Simulation summary

[PBEsol] orthorhombic NbO4Ti (#65), -1.5% uniaxial deformation along [100]: longest Nb bond length in the first coordination shell = 2.033 Å, average transverse strain = 0.264 %